Computed values

We ran r²SCAN+rVV10 on C$_{14}$H$_{11}$IN$_{2}$S (No. 2) and found that its distance to the convex hull is 249 meV/atom, its E$_{coh}$ per atom is 5.06 eV atom⁻¹, its ρ is 1.90 g/cm3 and its formation energy E$_{f}$ calculated with spin–orbit coupling (SOC) is 0.040 eV atom⁻¹.